r²SCAN predicts that MnP-type NiSi in Pnma has a magnetic moment of 0.00 μB/atom.
r²SCAN gives V₂Mo₃ in R3̄m a formation enthalpy of -0.14 eV per atom.
r²SCAN predicts that FeNi₅ in C2/m has an elastic stiffness constant C46 of 17.7 GPa.
r²SCAN gives YCuZn₁₁ in C2/m a mean Bader basin volume V_Bader of Y of 15.9 Å3, a mean Bader basin volume V_Bader of Cu of 13.7 Å3 and a mean Bader basin volume V_Bader of Zn of 14.9 Å3.